Simulation summary

When monoclinic IrPd3Ge4 (space group No. 6) is calculated with r²SCAN, the energy above the hull (EAH) is 0.0 meV per atom, the cohesive energy per atom is 4.78 eV atom⁻¹, the Fermi-level density of states is 0.24 per eV per atom, the bare Sommerfeld coefficient is 4.48 mJ/(mol K²), the crystallographic density Dx is 10.44 g/cc and the formation enthalpy with spin-orbit coupling is -0.408 eV atom⁻¹. We ran r²SCAN on rhombohedral MgIn3Ga3 (space group No. 148) and found that its energy above the hull (EAH) is 107 meV per atom, its cohesive energy per atom is 2.45 eV atom⁻¹, its Fermi-level density of states is 0.38 per eV per atom, its bare Sommerfeld coefficient is 6.30 mJ/(mol K²) and its crystallographic density Dx is 6.32 g/cc. When hexagonal HfNiP (space group No. 194) is calculated with r²SCAN, the energy above the hull (EAH) is 6 meV per atom, the cohesive energy per atom is 5.95 eV atom⁻¹, the Fermi-level density of states is 0.50 per eV per atom, the bare Sommerfeld coefficient is 3.51 mJ/(mol K²), the crystallographic density Dx is 10.35 g/cc and the formation enthalpy with spin-orbit coupling is -1.150 eV atom⁻¹. When monoclinic Sc6SiP2Se3 (space group No. 12) is calculated with r²SCAN, the energy above the hull (EAH) is 18 meV per atom, the cohesive energy per atom is 5.28 eV atom⁻¹, the Fermi-level density of states is 0.33 per eV per atom, the bare Sommerfeld coefficient is 9.5 mJ/(mol K²) and the crystallographic density Dx is 4.14 g/cc. When monoclinic SrLaGa2 (space group No. 11) is calculated with r²SCAN, the energy above the hull (EAH) is 20 meV per atom, the cohesive energy per atom is 3.45 eV atom⁻¹, the Fermi-level density of states is 0.48 per eV per atom, the bare Sommerfeld coefficient is 4.56 mJ/(mol K²) and the crystallographic density Dx is 5.13 g/cc. When tetragonal Hf2TaBi (space group No. 123) is calculated with r²SCAN, the energy above the hull (EAH) is 72 meV per atom, the cohesive energy per atom is 5.83 eV atom⁻¹, the Fermi-level density of states is 0.61 per eV per atom, the bare Sommerfeld coefficient is 5.80 mJ/(mol K²), the crystallographic density Dx is 14.52 g/cc and the formation enthalpy with spin-orbit coupling is -0.067 eV atom⁻¹. When tetragonal Pd3Ga (space group No. 127) is calculated with r²SCAN, the energy above the hull (EAH) is 14 meV per atom, the cohesive energy per atom is 4.28 eV atom⁻¹, the Fermi-level density of states is 0.45 per eV per atom, the bare Sommerfeld coefficient is 4.28 mJ/(mol K²) and the crystallographic density Dx is 10.93 g/cc. We ran r²SCAN on trigonal Ni3Zn2Sb (space group No. 164) and found that its energy above the hull (EAH) is 99 meV per atom, its cohesive energy per atom is 3.40 eV atom⁻¹, its Fermi-level density of states is 0.44 per eV per atom, its bare Sommerfeld coefficient is 6.24 mJ/(mol K²), its crystallographic density Dx is 9.16 g/cc and its formation enthalpy with spin-orbit coupling is -0.152 eV atom⁻¹. We ran r²SCAN on orthorhombic La3Ni3Si2 (space group No. 62) and found that its energy above the hull (EAH) is 0.0 meV per atom, its cohesive energy per atom is 5.05 eV atom⁻¹, its Fermi-level density of states is 0.60 per eV per atom, its bare Sommerfeld coefficient is 11.36 mJ/(mol K²) and its crystallographic density Dx is 6.64 g/cc. We ran r²SCAN on orthorhombic ScHfIr4Si2 (space group No. 38) and found that its energy above the hull (EAH) is 85 meV per atom, its cohesive energy per atom is 6.99 eV atom⁻¹, its Fermi-level density of states is 0.54 per eV per atom, its bare Sommerfeld coefficient is 10.24 mJ/(mol K²), its crystallographic density Dx is 14.24 g/cc and its formation enthalpy with spin-orbit coupling is -0.958 eV atom⁻¹. When cubic Sr2MgNbO6 (space group No. 225) is calculated with r²SCAN, the energy above the hull (EAH) is 91 meV per atom, the cohesive energy per atom is 5.81 eV atom⁻¹, the Fermi-level density of states is 0.32 per eV per atom, the bare Sommerfeld coefficient is 7.5 mJ/(mol K²) and the crystallographic density Dx is 5.03 g/cc. We ran r²SCAN on Zr5Ir3 (space group P63/mcm) and found that its energy above the hull (EAH) is 10 meV per atom, its cohesive energy per atom is 7.04 eV atom⁻¹, its Fermi-level density of states is 0.83 per eV per atom, its bare Sommerfeld coefficient is 15.68 mJ/(mol K²), its crystallographic density Dx is 11.1 g/cc and its formation enthalpy with spin-orbit coupling is -0.816 eV atom⁻¹. We ran r²SCAN on Ti5Te (space group Cmmm) and found that its energy above the hull (EAH) is 75 meV per atom, its cohesive energy per atom is 4.50 eV atom⁻¹, its Fermi-level density of states is 0.75 per eV per atom, its bare Sommerfeld coefficient is 10.62 mJ/(mol K²), its crystallographic density Dx is 5.69 g/cc and its formation enthalpy with spin-orbit coupling is -0.216 eV atom⁻¹. When tetragonal Ti2MoCo (space group No. 123) is calculated with r²SCAN, the energy above the hull (EAH) is 62 meV per atom, the cohesive energy per atom is 5.13 eV atom⁻¹, the Fermi-level density of states is 0.68 per eV per atom, the bare Sommerfeld coefficient is 6.36 mJ/(mol K²) and the crystallographic density Dx is 7.22 g/cc. When tetragonal Fe3NiPd12 (space group No. 123) is calculated with r²SCAN, the energy above the hull (EAH) is 32 meV per atom, the cohesive energy per atom is 4.35 eV atom⁻¹, the Fermi-level density of states is 0.68 per eV per atom, the bare Sommerfeld coefficient is 25.8 mJ/(mol K²) and the crystallographic density Dx is 10.89 g/cc. When orthorhombic ordered SrIn0.25Al0.75 (space group No. 25) is calculated with r²SCAN, the energy above the hull (EAH) is 60 meV per atom, the cohesive energy per atom is 2.84 eV atom⁻¹, the Fermi-level density of states is 0.75 per eV per atom, the bare Sommerfeld coefficient is 3.52 mJ/(mol K²) and the crystallographic density Dx is 3.28 g/cc. When Pd8InSb2 (space group C2/m) is calculated with r²SCAN, the energy above the hull (EAH) is 43 meV per atom, the cohesive energy per atom is 4.10 eV atom⁻¹, the Fermi-level density of states is 0.37 per eV per atom, the bare Sommerfeld coefficient is 9.5 mJ/(mol K²), the crystallographic density Dx is 10.91 g/cc and the formation enthalpy with spin-orbit coupling is -0.432 eV atom⁻¹. We ran r²SCAN on orthorhombic La3Ni4As4 (space group No. 71) and found that its energy above the hull (EAH) is 47 meV per atom, its cohesive energy per atom is 4.85 eV atom⁻¹, its Fermi-level density of states is 0.44 per eV per atom, its bare Sommerfeld coefficient is 11.4 mJ/(mol K²) and its crystallographic density Dx is 7.57 g/cc. We ran r²SCAN on Y2Ni7Zn3 (space group P2/m) and found that its energy above the hull (EAH) is 0.0 meV per atom, its cohesive energy per atom is 4.14 eV atom⁻¹, its Fermi-level density of states is 0.54 per eV per atom, its bare Sommerfeld coefficient is 15.2 mJ/(mol K²) and its crystallographic density Dx is 7.75 g/cc. When trigonal LaAuSb (space group No. 156) is calculated with r²SCAN+rVV10, the energy above the hull (EAH) is 66 meV per atom, the cohesive energy per atom is 4.66 eV atom⁻¹, the Fermi-level density of states is 0.58 per eV per atom, the bare Sommerfeld coefficient is 4.11 mJ/(mol K²), the crystallographic density Dx is 9.46 g/cc and the formation enthalpy with spin-orbit coupling is -1.062 eV atom⁻¹. We ran r²SCAN on cubic CePt2 (space group No. 227) and found that its energy above the hull (EAH) is 0.0 meV per atom, its cohesive energy per atom is 6.24 eV atom⁻¹, its Fermi-level density of states is 0.45 per eV per atom, its bare Sommerfeld coefficient is 3.15 mJ/(mol K²), its crystallographic density Dx is 15.07 g/cc and its formation enthalpy with spin-orbit coupling is -1.110 eV atom⁻¹. We ran r²SCAN+rVV10 on trigonal Cs3Ag2HgCl9 (space group No. 164) and found that its energy above the hull (EAH) is 7 meV per atom, its cohesive energy per atom is 2.85 eV atom⁻¹, its Fermi-level density of states is 0.22 per eV per atom, its bare Sommerfeld coefficient is 7.8 mJ/(mol K²), its crystallographic density Dx is 4.58 g/cc and its formation enthalpy with spin-orbit coupling is -1.435 eV atom⁻¹. We ran r²SCAN on BaCuSn2 (space group Cmmm) and found that its energy above the hull (EAH) is 70 meV per atom, its cohesive energy per atom is 3.57 eV atom⁻¹, its Fermi-level density of states is 0.44 per eV per atom, its bare Sommerfeld coefficient is 4.12 mJ/(mol K²), its crystallographic density Dx is 6.57 g/cc and its formation enthalpy with spin-orbit coupling is -0.454 eV atom⁻¹. When triclinic Ag3Zn2Al2 (space group No. 2) is calculated with r²SCAN, the energy above the hull (EAH) is 30 meV per atom, the cohesive energy per atom is 2.69 eV atom⁻¹, the Fermi-level density of states is 0.27 per eV per atom, the bare Sommerfeld coefficient is 4.41 mJ/(mol K²) and the crystallographic density Dx is 7.57 g/cc. We ran r²SCAN+rVV10 on tetragonal La4AsTe7 (space group No. 115) and found that its energy above the hull (EAH) is 12 meV per atom, its cohesive energy per atom is 4.73 eV atom⁻¹, its Fermi-level density of states is 0.15 per eV per atom, its bare Sommerfeld coefficient is 4.2 mJ/(mol K²), its crystallographic density Dx is 6.83 g/cc and its formation enthalpy with spin-orbit coupling is -1.598 eV atom⁻¹. We ran r²SCAN+U on monoclinic K3Cu2FeCl9 (space group No. 12) and found that its energy above the hull (EAH) is 37 meV per atom, its Fermi-level density of states is 0.09 per eV per atom, its bare Sommerfeld coefficient is 3.1 mJ/(mol K²) and its crystallographic density Dx is 2.91 g/cc. We ran r²SCAN on NiSe (space group P42/mnm) and found that its energy above the hull (EAH) is 60 meV per atom, its cohesive energy per atom is 3.88 eV atom⁻¹, its Fermi-level density of states is 0.69 per eV per atom, its bare Sommerfeld coefficient is 3.26 mJ/(mol K²) and its crystallographic density Dx is 6.10 g/cc. Experimentally, NiSe (phase not stated) has a cohesive energy of 728 kJ/mol (heats of formation). Experimentally, NiSe (γ, millerite type, R3m) has a density of 7.114 g/cm³ (powder, X-ray). When orthorhombic SrAgAu2Ge (space group No. 44) is calculated with r²SCAN, the energy above the hull (EAH) is 46 meV per atom, the cohesive energy per atom is 3.54 eV atom⁻¹, the Fermi-level density of states is 0.40 per eV per atom, the bare Sommerfeld coefficient is 4.70 mJ/(mol K²), the crystallographic density Dx is 9.89 g/cc and the formation enthalpy with spin-orbit coupling is -0.463 eV atom⁻¹. When orthorhombic ordered YSb0.25As0.75 (space group No. 65) is calculated with r²SCAN+rVV10, the energy above the hull (EAH) is 27 meV per atom, the cohesive energy per atom is 5.37 eV atom⁻¹, the Fermi-level density of states is 0.08 per eV per atom, the bare Sommerfeld coefficient is 0.40 mJ/(mol K²), the crystallographic density Dx is 5.67 g/cc and the formation enthalpy with spin-orbit coupling is -1.699 eV atom⁻¹. When tetragonal SrCo2B2 (space group No. 139) is calculated with r²SCAN, the energy above the hull (EAH) is 0.0 meV per atom, the cohesive energy per atom is 5.01 eV atom⁻¹, the Fermi-level density of states is 0.22 per eV per atom, the bare Sommerfeld coefficient is 2.60 mJ/(mol K²) and the crystallographic density Dx is 5.53 g/cc. We ran r²SCAN on orthorhombic CsCd2 (space group No. 74) and found that its energy above the hull (EAH) is 59 meV per atom, its cohesive energy per atom is 0.97 eV atom⁻¹, its Fermi-level density of states is 0.67 per eV per atom, its bare Sommerfeld coefficient is 4.71 mJ/(mol K²) and its crystallographic density Dx is 5.33 g/cc. When orthorhombic CaCu2GaGe (space group No. 44) is calculated with r²SCAN, the energy above the hull (EAH) is 53 meV per atom, the cohesive energy per atom is 3.66 eV atom⁻¹, the Fermi-level density of states is 0.35 per eV per atom, the bare Sommerfeld coefficient is 4.15 mJ/(mol K²) and the crystallographic density Dx is 5.92 g/cc.